{"compound": "WHfS3Se", "space_group": "P3m1, trigonal", "method": "rVV10", "volume of the conventional unit cell (6 atoms) [Å³]": 127.5}
{"compound": "rocksalt lead(II) telluride", "method": "r2SCAN", "unit-cell volume (Z = 4) [Å³]": 277.7}